Computed values

lutetium oxyselenide (P6$_{3}$/mmc) / DFT (r2SCAN) / electron effective mass for density of states calculations: 0.47 m₀ / effective density of states at the conduction band edge at 300 K: 8e+18 cm^-3 / energy offset of the second conduction band from the first: 0.68 eV / valence-band hole effective mass: 0.90 m₀ / m$_{dh}$*: 1.9 m₀ / VB effective density of states at 300 K: 6.7e+19 cm^-3
RuW$_{2}$Te$_{4}$ (P$\bar{1}$), (001) surface / r²SCAN+rVV10 / surface ionization potential: 4.87 eV
BaTl2 (P63/mmc), (10-10) surface, ending in half a plane of Ba over Tl / DFT (r2SCAN) / work function: 2.53 eV
Li$_{3}$V$_{2}$O$_{2}$(PO$_{4}$)$_{2}$ (P$\bar{1}$) / r²SCAN+U / principal EFG component V$_{zz}$ at the P site: -0.77 ×10²¹ V/m² / P-site field-gradient asymmetry parameter: 0.77